DFT results

LaAg2Zn2 in I4/mmm by r²SCAN → energy above hull 81 meV/atom, cohesive energy 2.75 eV/atom, states at Fermi level 0.73 per eV per atom, unenhanced Sommerfeld coefficient 8.60 mJ/(mol K²), density 7.61 g/cm³
Zr₄Rh₇Ga₆ in Im3̄m, #229 by r²SCAN → energy above hull 60 meV/atom, cohesive energy 5.40 eV/atom, states at Fermi level 0.85 per eV per atom, unenhanced Sommerfeld coefficient 34.2 mJ/(mol K²), density 9.19 g/cm³
CaAg₅ in F4̄3m, #216 by r²SCAN → energy above hull 12 meV/atom, cohesive energy 2.89 eV/atom, states at Fermi level 0.38 per eV per atom, unenhanced Sommerfeld coefficient 5.34 mJ/(mol K²), density 8.05 g/cm³
BaMg₂Ni₉ in R3̄m, #166 by r²SCAN → energy above hull 100 meV/atom, cohesive energy 3.93 eV/atom, states at Fermi level 0.83 per eV per atom, unenhanced Sommerfeld coefficient 23.4 mJ/(mol K²), density 7.18 g/cm³
LaRhCuAl₂ in P4/nmm, #129 by r²SCAN → energy above hull 29 meV/atom, cohesive energy 4.78 eV/atom, states at Fermi level 0.52 per eV per atom, unenhanced Sommerfeld coefficient 6.15 mJ/(mol K²), density 6.39 g/cm³
TiNiRuPt in Pmmm by r²SCAN → energy above hull 50 meV/atom, cohesive energy 5.91 eV/atom, states at Fermi level 0.86 per eV per atom, unenhanced Sommerfeld coefficient 8.12 mJ/(mol K²), density 12.38 g/cm³, formation energy with spin-orbit coupling -0.586 eV/atom
Cd2PtPuO6 in C2/m by r2SCAN+U → energy above hull 186 meV/atom, states at Fermi level 0.23 per eV per atom, unenhanced Sommerfeld coefficient 5.5 mJ/(mol K²), density 8.76 g/cm³, states at Fermi level with spin-orbit coupling 0.31 per eV per atom
RuRh₄Pt₇ in P3̄m1, #164 by r²SCAN → energy above hull 40 meV/atom, cohesive energy 5.64 eV/atom, states at Fermi level 1.51 per eV per atom, unenhanced Sommerfeld coefficient 42.7 mJ/(mol K²), density 17.76 g/cm³, formation energy with spin-orbit coupling 0.007 eV/atom
Na3TiV2Te6 in C2/m by r2SCAN+rVV10 → energy above hull 0.0 meV/atom, cohesive energy 3.62 eV/atom, states at Fermi level 0.18 per eV per atom, unenhanced Sommerfeld coefficient 5.0 mJ/(mol K²), density 5.20 g/cm³, formation energy with spin-orbit coupling -0.846 eV/atom
Nb₄In₂CN in P3̄m1, #164 by r²SCAN → energy above hull 61 meV/atom, cohesive energy 5.96 eV/atom, states at Fermi level 0.51 per eV per atom, unenhanced Sommerfeld coefficient 9.68 mJ/(mol K²), density 8.30 g/cm³
ScHfPt₄Ga₂ in P6̄m2, #187 by r²SCAN → energy above hull 11 meV/atom, cohesive energy 5.94 eV/atom, states at Fermi level 0.45 per eV per atom, unenhanced Sommerfeld coefficient 8.56 mJ/(mol K²), density 13.93 g/cm³, formation energy with spin-orbit coupling -1.075 eV/atom
Zr4SnC2P in P-6m2 by r²SCAN → energy above hull 33 meV/atom, cohesive energy 6.65 eV/atom, states at Fermi level 0.26 per eV per atom, unenhanced Sommerfeld coefficient 4.96 mJ/(mol K²), density 6.58 g/cm³, formation energy with spin-orbit coupling -1.070 eV/atom
SrAl in Pmmn, #59 by r²SCAN → energy above hull 15 meV/atom, cohesive energy 2.94 eV/atom, states at Fermi level 0.42 per eV per atom, unenhanced Sommerfeld coefficient 2.00 mJ/(mol K²), density 3.14 g/cm³; vs expt.: SrAl (phase not stated): density = 2.782 g/cm³ (X-ray density)
Pd₈In₂Al in Immm, #71 by r²SCAN → energy above hull 79 meV/atom, cohesive energy 4.26 eV/atom, states at Fermi level 0.29 per eV per atom, unenhanced Sommerfeld coefficient 7.6 mJ/(mol K²), density 10.38 g/cm³
NbVAl in Imma, #74 by r²SCAN → energy above hull 107 meV/atom, cohesive energy 5.15 eV/atom, states at Fermi level 0.72 per eV per atom, unenhanced Sommerfeld coefficient 5.07 mJ/(mol K²), density 6.04 g/cm³
Sr2Zn4InGe3 in P-4m2 by r²SCAN → energy above hull 2 meV/atom, cohesive energy 2.77 eV/atom, states at Fermi level 0.21 per eV per atom, unenhanced Sommerfeld coefficient 4.9 mJ/(mol K²), density 6.10 g/cm³
CrSb3S8 in R-3m by r2SCAN+rVV10 → energy above hull 46 meV/atom, cohesive energy 3.45 eV/atom, states at Fermi level 0.25 per eV per atom, unenhanced Sommerfeld coefficient 7.1 mJ/(mol K²), density 4.20 g/cm³, formation energy with spin-orbit coupling -0.376 eV/atom
BiIrTe in P2₁/c, #14 by r2SCAN+rVV10 → energy above hull 18 meV/atom, cohesive energy 4.49 eV/atom, states at Fermi level 0.13 per eV per atom, unenhanced Sommerfeld coefficient 0.93 mJ/(mol K²), density 12.05 g/cm³, formation energy with spin-orbit coupling -0.234 eV/atom; vs expt.: BiIrTe (pyrite type, Pa-3): density = 12.79 g/cm³ (298 K, X-ray density)
CoIrZn in I4mm by r²SCAN → energy above hull 101 meV/atom, cohesive energy 4.50 eV/atom, states at Fermi level 0.39 per eV per atom, unenhanced Sommerfeld coefficient 2.73 mJ/(mol K²), density 13.67 g/cm³, formation energy with spin-orbit coupling -0.057 eV/atom
Y6InAs2Te3 in C2/m by r2SCAN+rVV10 → energy above hull 48 meV/atom, cohesive energy 5.05 eV/atom, states at Fermi level 0.31 per eV per atom, unenhanced Sommerfeld coefficient 8.8 mJ/(mol K²), density 5.91 g/cm³, formation energy with spin-orbit coupling -1.523 eV/atom
Y6Ru5Ag in Immm by r²SCAN → energy above hull 21 meV/atom, cohesive energy 5.25 eV/atom, states at Fermi level 0.52 per eV per atom, unenhanced Sommerfeld coefficient 14.9 mJ/(mol K²), density 7.89 g/cm³
Ba₂LaPt₄Sn₃ in P4̄m2, #115 by r²SCAN → energy above hull 77 meV/atom, cohesive energy 4.98 eV/atom, states at Fermi level 0.49 per eV per atom, unenhanced Sommerfeld coefficient 11.7 mJ/(mol K²), density 10.04 g/cm³, formation energy with spin-orbit coupling -0.893 eV/atom
Hf₆C in P3̄1m, #162 by r²SCAN → energy above hull 51 meV/atom, cohesive energy 6.82 eV/atom, states at Fermi level 0.53 per eV per atom, unenhanced Sommerfeld coefficient 8.68 mJ/(mol K²), density 12.74 g/cm³, formation energy with spin-orbit coupling -0.283 eV/atom
ordered Y₃SbTe₀.₅Se₁.₅ in C2/m, #12 by r2SCAN+rVV10 → energy above hull 18 meV/atom, cohesive energy 5.28 eV/atom, states at Fermi level 0.35 per eV per atom, unenhanced Sommerfeld coefficient 4.98 mJ/(mol K²), density 5.98 g/cm³, formation energy with spin-orbit coupling -1.754 eV/atom
La₃Pd₃Pt in Imm2, #44 by r²SCAN → energy above hull 64 meV/atom, cohesive energy 5.18 eV/atom, states at Fermi level 0.62 per eV per atom, unenhanced Sommerfeld coefficient 10.22 mJ/(mol K²), density 9.04 g/cm³, formation energy with spin-orbit coupling -0.912 eV/atom
Ba₂AuInTe₅ in Cmc2₁, #36 by r2SCAN+rVV10 → energy above hull 108 meV/atom, cohesive energy 3.60 eV/atom, states at Fermi level 0.19 per eV per atom, unenhanced Sommerfeld coefficient 3.96 mJ/(mol K²), density 6.37 g/cm³, formation energy with spin-orbit coupling -0.983 eV/atom
NbIr₈ in I4/mmm, #139 by r²SCAN → energy above hull 53 meV/atom, cohesive energy 7.30 eV/atom, states at Fermi level 0.76 per eV per atom, unenhanced Sommerfeld coefficient 16.02 mJ/(mol K²), density 20.73 g/cm³, formation energy with spin-orbit coupling -0.253 eV/atom
ScZr₂In in P4/mmm, #123 by r²SCAN → energy above hull 40 meV/atom, cohesive energy 4.74 eV/atom, states at Fermi level 0.89 per eV per atom, unenhanced Sommerfeld coefficient 8.36 mJ/(mol K²), density 6.33 g/cm³
Yb₂Cu₂Al in Immm, #71 by r²SCAN → energy above hull 0.0 meV/atom, cohesive energy 3.43 eV/atom, states at Fermi level 0.85 per eV per atom, unenhanced Sommerfeld coefficient 10.00 mJ/(mol K²), density 8.45 g/cm³, formation energy with spin-orbit coupling -0.367 eV/atom
VFe3Ni4 in I4/mmm by r²SCAN → energy above hull 22 meV/atom, cohesive energy 4.79 eV/atom, states at Fermi level 0.51 per eV per atom, unenhanced Sommerfeld coefficient 9.60 mJ/(mol K²), density 8.34 g/cm³
NiPd₄Pt₄ in I4/mmm, #139 by r²SCAN → energy above hull 38 meV/atom, cohesive energy 4.90 eV/atom, states at Fermi level 1.18 per eV per atom, unenhanced Sommerfeld coefficient 24.93 mJ/(mol K²), density 15.86 g/cm³, formation energy with spin-orbit coupling -0.033 eV/atom
La₃CSb in Cmcm, #63 by r2SCAN+rVV10 → energy above hull 47 meV/atom, cohesive energy 5.37 eV/atom, states at Fermi level 0.64 per eV per atom, unenhanced Sommerfeld coefficient 7.55 mJ/(mol K²), density 6.56 g/cm³, formation energy with spin-orbit coupling -0.736 eV/atom